Calculations on monoclinic TiMo6Te6 (C2/m, No. 12) with r²SCAN+rVV10 yield a volume of the unit cell of 648.7 Å³ and a number of formula units Z of 2. Calculations on tetragonal SrCaFe2O4 (I4/mmm, No. 139) with PET-OMat-S (machine-learned potential) yield a unit cell volume of 217.9 Å³, a number of formula units Z of 2 and a volume per atom of 13.62 Å³. With rigid-ion Morse (force field), we obtain for monoclinic SnSi3O8 (C2/m, No. 12) a unit cell volume of 220.1 Å³ and a number of formula units Z of 2. Calculations on CePt (Cmcm) with PBE+D3 yield a volume of the unit cell of 181.9 Å³ and a number of formula units Z of 4. With DFT (PBE), we obtain for cubic ThICl3 (I2_13, No. 199) a volume of the unit cell of 1758 Å³ and a number of formula units Z of 8. Calculations on orthorhombic K2NaAlN2 (Ibam, No. 72) with DFT (r2SCAN) yield a cell volume V of 384.7 Å³ and a number of atoms in the cell of 24. Calculations on CaBi2ZrS6 (P21/c) with DFT (r2SCAN) yield a conventional cell volume of 1017 Å³, a number of formula units Z of 4 and a volume per atom of 25.43 Å³. With r²SCAN+SOC, we obtain for Ti2MoCu (P4/mmm) a unit cell volume of 60.28 Å³ and a number of formula units Z of 1. With DFT (r2SCAN), we obtain for Mn3SnN antiperovskite a conventional cell volume of 68.25 Å³ and a number of formula units Z of 1. With HSE06+D3, we obtain for Ag2GeSe2S (Cmc21) a unit cell volume of 561.4 Å³ and a number of atoms in the cell of 24. With rVV10, we obtain for trigonal ordered WTaS1.5Te2.5 (P3m1, No. 156) a cell volume V (12 atoms) of 288.6 Å³ and a volume per atom of 24.05 Å³. Calculations on zinc blende copper monofluoride with optB86b-vdW yield a unit cell volume (8 atoms) of 112.0 Å³. With rVV10, we obtain for cubic WS3 (tungsten(VI) sulfide) (Pm-3m, No. 221) a unit cell volume of 104.6 Å³, a number of formula units Z of 1 and a volume per atom of 26.14 Å³. Calculations on tetragonal Mn2SbO6 (P4_2/mnm, No. 136) with r²SCAN+U yield a unit cell volume of 188.8 Å³ and a number of atoms in the cell of 18. With DFT (r2SCAN), we obtain for tetragonal Ga4PAs2Sb (I-42m, No. 121) a unit cell volume of 375.3 Å³ and a number of formula units Z of 2. Calculations on tetragonal HfAl2Si (I4/mmm, No. 139) with DFT (r2SCAN) yield a unit-cell volume of 129.8 Å³ and a number of atoms in the cell of 8. With DFT (r2SCAN), we obtain for monoclinic Cu2TiO4 (C2/c, No. 15) a volume of the conventional unit cell (112 atoms) of 1242 Å³. Calculations on cubic Cs6PtTe2 (Fm-3m, No. 225) with r²SCAN+rVV10 yield a volume of the unit cell (Z = 4) of 1635 Å³. With DFT (PBE), we obtain for double perovskite SFWO a cell volume (Z = 2) of 254.2 Å³. Calculations on orthorhombic ZnMn2O4 (zinc manganese oxide) (Fddd, No. 70) with r²SCAN+U+rVV10 yield a unit cell volume of 600.3 Å³ and a number of formula units Z of 8. Calculations on Sr3TiMo2O9 (C2) with r²SCAN+U yield a conventional cell volume (30 atoms) of 378.3 Å³. With DFT (r2SCAN), we obtain for tetragonal Cs2SrH4 (I4/mmm, No. 139) a unit cell volume of 367.4 Å³, a number of atoms in the cell of 14 and a volume per atom of 26.24 Å³. Calculations on monoclinic Ac4Ga2AsN5 (C2/c, No. 15) with r²SCAN+rVV10 yield a volume of the unit cell (Z = 4) of 929.8 Å³. Calculations on rhombohedral ordered Ge0.3Si0.7 (R3m, No. 160) with Tersoff (force field) yield a unit cell volume (hexagonal axes, 30 atoms) of 623.0 Å³.